First-principles data

## NbTaMo4 in Cmm2
HSE12 results
cell volume V (12 atoms): 193.2 Å³
volume per atom: 16.10 Å³

## tetragonal NiRuCoSc3 in I4/mmm
HSE06 results
remark: doubtful: a missing or small moment may come from starting with too little spin, or none
unit cell volume (24 atoms): 375.1 Å³

## tetragonal NaK2AsBr2Cl4 in I4/mmm
PET-MAD-S 1.6 (machine-learned potential) results
unit cell volume (Z = 2): 582.5 Å³

## rhombohedral Th3LaC2As2 in R-3m
PBEsol results
unit cell volume (hexagonal axes): 544.8 Å³
number of formula units Z: 3

## trigonal SnFe5 in P-3m1
PBEsol results
cell volume V (Z = 1): 74.43 Å³
volume per atom: 12.41 Å³

## tetragonal PbPt2HfLu in P42/mnm
r2SCAN results
conventional cell volume (20 atoms): 406.8 Å³

## In4AsPSb2 in Pm
PET-OMAD-S (machine-learned potential) results
conventional cell volume (8 atoms): 244.4 Å³

## trigonal Hf2ScN3 in P-3m1
r2SCAN results
unit cell volume (6 atoms): 68.94 Å³

## tetragonal Ru2MoMg in P4/mmm
r2SCAN results
cell volume V (Z = 1): 59.24 Å³

## tetragonal UNI in P4/nmm
r²SCAN+rVV10 results
cell volume V: 143.9 Å³
number of atoms in the cell: 6
volume per atom: 23.99 Å³

## rhombohedral Pb3GeSe4 in R-3m
PET-MAD-S 1.6 (machine-learned potential) results
volume of the conventional unit cell (hexagonal axes, 24 atoms): 667.0 Å³

## rhombohedral ZnCdSe2 in R3m
PBE results
cell volume (hexagonal axes): 319.5 Å³
number of formula units Z: 3

## hexagonal Co6TaTi in P-6m2
r2SCAN results
unit-cell volume: 91.39 Å³
number of atoms in the cell: 8

## tetragonal Ir2CaSiGe in I4mm
vdW-DF-cx results
volume of the unit cell: 171.5 Å³
number of atoms in the cell: 10

## monoclinic TaSi4C5 in Cm
GFN1-xTB (tight binding) results
unit cell volume: 236.0 Å³
number of atoms in the cell: 20

## tetragonal Sn3Ru4Ti in I4/mmm
r2SCAN results
volume of the conventional unit cell (Z = 2): 253.4 Å³

## monoclinic BaAsO3 in P21/c
r2SCAN results
unit cell volume: 384.6 Å³
number of atoms in the cell: 20

## trigonal ZrSSe in P-3m1
optB88-vdW results
unit cell volume (6 atoms): 145.4 Å³

## trigonal Bi3CuAuCo in P-3m1
MACE-MPA-0 (machine-learned potential) results
conventional cell volume (12 atoms): 269.6 Å³

## orthorhombic Ta2BC in Pmmn
r2SCAN results
conventional cell volume (16 atoms): 179.4 Å³

## roaldite (Fe4N)
r2SCAN results
conventional cell volume (5 atoms): 54.50 Å³

## orthorhombic Sc2SrO4 in Ama2
SevenNet-0 (machine-learned potential) results
volume of the unit cell: 493.7 Å³
number of formula units Z: 4

## rhombohedral K2Sn2O3 in R-3m
r²SCAN+rVV10 results
volume of the conventional unit cell (hexagonal axes, Z = 3): 435.8 Å³
volume per atom: 20.75 Å³

## trigonal SnCd3Rb2P4 in P-3m1
HSE06+D3 results
cell volume V: 511.6 Å³
number of atoms in the cell: 20